- ZrMn₆GaGe₅ (P6̄m2): r2SCAN meta-GGA cell volume 184.6 Å³, number of formula units Z 1
- Na₆ZnSe₃S (P6₃mc): PET-OMat-S (machine-learned potential) unit-cell volume (22 atoms) 536.9 Å³
- Ta₂NiS₆ (C2/m): r2SCAN+rVV10 cell volume V 342.5 Å³, number of formula units Z 2
- ordered Mg₀.₅Cd₀.₅Te (Amm2): r2SCAN meta-GGA cell volume V 560.3 Å³, number of atoms in the cell 16, volume per atom 35.02 Å³
- CrB-type ScGa: DFT (PBE) volume of the conventional unit cell (8 atoms) 161.5 Å³
- dinickel germanide (P6₃/mmc): DFT (PBE) volume of the unit cell 71.70 Å³, number of atoms in the cell 6, volume per atom 11.95 Å³
- Rb₅Np₂Cl₁₂ (P1̄): r2SCAN+U unit-cell volume (19 atoms) 623.4 Å³
- Re4Si7 (Cm): r2SCAN+rVV10 cell volume (Z = 4) 598.8 Å³
- Pt₂Ni₄AlGe₅ (I4/mmm): r2SCAN+rVV10 unit cell volume (Z = 2) 319.3 Å³
- Ti₅Ga₂C₃ (R3̄m): DFT (PBEsol) cell volume V (hexagonal axes, 30 atoms) 380.4 Å³
- Fe₅Ni₃ (I4/mmm): DFT (PBEsol) volume of the unit cell 177.1 Å³, number of atoms in the cell 16
- CdSn₃O₄ (Cm): rev-vdW-DF2 volume of the unit cell (Z = 2) 264.3 Å³
- FeNi₅ (P4/mmm): MACE-MPA-0 (machine-learned potential) cell volume 66.64 Å³, number of atoms in the cell 6
- Nb₂S₅ (I4/mmm): DFT-LDA cell volume V (Z = 2) 463.8 Å³
- K₄NaCo₁₂Te₁₂ (Cmmm): r2SCAN meta-GGA conventional cell volume (58 atoms) 1495 Å³, volume per atom 25.78 Å³
- IrPd3Sb4 (P-3m1): r2SCAN meta-GGA unit cell volume 163.1 Å³, number of atoms in the cell 8
- ordered Cd₀.₅Zn₀.₅Se₀.₅Te₀.₅ (R3m): DFT (PBE) conventional cell volume (hexagonal axes) 355.1 Å³, number of atoms in the cell 12
- KScRu₂O₆ (Amm2): DFT (PBE) unit cell volume 244.2 Å³, number of formula units Z 2
- WMoSe₄ (Pmma): PET-OMAD-S+D3(BJ) (machine-learned potential) cell volume V 224.9 Å³, number of formula units Z 2, volume per atom 18.74 Å³
- Fr₂SnCl₄ (I4/mmm): MS0 cell volume V (14 atoms) 548.3 Å³
- Bi₃Se₂S₂ (C2/m): r2SCAN+rVV10 unit cell volume 411.0 Å³, number of atoms in the cell 14, volume per atom 29.36 Å³
- Nb3Ag5 (P21/m): r2SCAN meta-GGA volume of the unit cell (Z = 10) 1406 Å³
- PbWF6 (R-3): DFT (PBEsol) (remark: doubtful) cell volume V (hexagonal axes, Z = 3) 427.7 Å³
- La₂Ag₄PbGa (R3̄m): DFT (PBE) conventional cell volume (hexagonal axes) 572.9 Å³, number of formula units Z 3
- PdAuSn₈ (C222): revPBE unit cell volume (20 atoms) 529.5 Å³, volume per atom 26.48 Å³
- TaW₂B₆ (R3̄m): r2SCAN meta-GGA unit cell volume (hexagonal axes, Z = 3) 246.8 Å³, volume per atom 9.140 Å³
- bismuth pyrotitanate (Cc): r2SCANh cell volume 1139 Å³, number of formula units Z 8
- LaPtSi (I4₁md): HSEsol cell volume 259.2 Å³, number of atoms in the cell 12
- CsBa₂Cr₂F₁₁ (I4/mmm): r2SCAN+U cell volume (Z = 2) 551.4 Å³
- Tl₂RuCl₂Br₄ (C2/m): SevenNet-l3i5 (machine-learned potential) volume of the conventional unit cell (18 atoms) 555.2 Å³
- Ba₂RhCu (R3m): r2SCAN+rVV10 cell volume V (hexagonal axes) 414.1 Å³, number of atoms in the cell 12, volume per atom 34.51 Å³
- K₂AgSbCl₆ (Fm3̄m): DFT (PBEsol) conventional cell volume (40 atoms) 1152 Å³, volume per atom 28.80 Å³